First-principles data

| Compound | Space group | Functional | Result |
|---|---|---|---|
| orthorhombic barium strontium manganese oxide BaSrMn4O8 | Immm, #71 | PBE+U | volume of the unit cell 403.5 Å³; number of formula units Z 2; volume per atom 14.41 Å³ |
| tetragonal calcium rhodium nickel silicide CaRhNiSi2 | I-4m2, #119 | r2SCAN meta-GGA | volume of the unit cell (10 atoms) 158.4 Å³ |
| monoclinic cesium silver oxide CsAgO2 | C2/c, #15 | r2SCAN meta-GGA | volume of the unit cell (16 atoms) 393.1 Å³ |
| rhombohedral Y2SiSe | R-3m, #166 | TM | volume of the unit cell (hexagonal axes, 12 atoms) 290.3 Å³ |